Calculated properties

Ag2ZnSiO4 (Pc), (010) facet, O termination above AgZnO; r2SCAN; filled surface states above valence top 0.45 eV; tensile surface stress averaged over directions 0.3 N/m
Cu9In11Se20 (I-4); r²SCAN+rVV10; electron mass (in the ab plane) 1.1 m_e; electron mass (along c) 0.98 m_e